{"formula": "Sc6NiPd2Zn3", "sg": "Cmmm", "xc": "DFT-HSE06", "average volume per atom [Å³ per atom]": 18}
{"formula": "Ba3SrHf2S8", "sg": "C2", "xc": "MACE-MPA-0 (machine-learned potential)", "average volume per atom [Å³ per atom]": 31}